DFT results

## Cu2TcCl6 [R-3]
r²SCAN+rVV10 results
field gradient Vzz (Cu): 6.53 ×10²¹ V/m²
field gradient's asymmetry (Cu): 0.04
quadrupole coupling size (Cu): 34.8 MHz
highest NQR line (Cu): 17.4 MHz
field gradient Vzz (Tc): -0.50 ×10²¹ V/m²
field gradient's asymmetry (Tc): 0.67